Simulation summary

1. rhombohedral VScY2O6 in R3: r2SCAN+U electron effective mass 11.00 m_e
2. rhombohedral SnBi2CaO6 in R3: r²SCAN electron effective mass 0.98 m_e
3. orthorhombic HfCs2SeS2 in Cmcm: r2SCAN+rVV10 electron effective mass 0.74 m_e
4. monoclinic In3Sc2TmSe6 in C2/m: r2SCAN+rVV10 electron effective mass 1.00 m_e
5. rhombohedral SnCdPb2Se4 in R-3m: BEEF-vdW electron effective mass 0.14 m_e
6. alpha-KrF2 in I4/mmm, at 0.5 GPa: GLLB-SC (remark: doubtful: the differences between the cells may be largely numerical noise or rounding) electron effective mass 1.68 m_e
7. triclinic H4MgCdO4 in P1: mTASK electron effective mass 0.44 m_e
8. monoclinic Sc2O3 (scandium sesquioxide) in C2/m: PBEsol electron effective mass 2.46 m_e
9. monoclinic Cd3NaRbS4 in Cm: r2SCAN+rVV10 electron effective mass 0.25 m_e
10. chalcopyrite zinc tin nitride: r²SCAN electron effective mass 0.07 m_e
11. trigonal InCdRbBr6 in P312: r2SCAN+D3(BJ)-ATM electron effective mass 0.58 m_e
12. monoclinic NpCdCl6 in C2/m: r2SCAN+rVV10 electron effective mass 33.00 m_e
13. trigonal PaCo2O6 in P-31m: r2SCAN+U electron effective mass 12.00 m_e
14. InGaSn2S5 in Cmc21: r2SCAN+rVV10 electron effective mass 0.58 m_e
15. Mg4AlNbO8 in F-43m: PBEsol (remark: doubtful) electron effective mass 2.71 m_e
16. tetragonal RhCa2H5 in I4mm: r²SCAN electron effective mass 0.71 m_e
17. cubic InNaFr2F6 in Fm-3m: mTASK electron effective mass 0.79 m_e
18. monoclinic SmLaNI2Br in C2/m: r2SCAN+rVV10 electron effective mass 1.20 m_e
19. rhombohedral InS (indium(II) sulfide) in R-3m, 2D sheet, 1-layer slab: r2SCAN+D3(BJ) electron effective mass 0.25 m_e
20. rhombohedral BaSb2B2O7 in R32: r²SCAN electron effective mass 0.68 m_e
21. triclinic VFeBiO5 in P-1: r2SCAN+U electron effective mass 4.60 m_e
22. monoclinic GaCdCl5 in C2/c: r2SCAN+rVV10 electron effective mass 0.42 m_e
23. rhombohedral YLiSe2 in R-3m: r²SCAN electron effective mass 0.47 m_e
24. cubic AlTlCs2Cl6 in Fm-3m, -1.5% (111) biaxial strain: GLLB-SC (remark: doubtful) electron effective mass 0.48 m_e